First-principles data

Rh2MoO6 (P42/mnm) was studied in DFT-PBE, where its unit cell volume equals 197.1 Å³ and its number of atoms in the cell equals 18.